First-principles data

Calculations on ZrNb₂ in I4/mmm with r²SCAN yield a ρλ along the worst axis of 10.3 ×10⁻¹⁶ Ω m².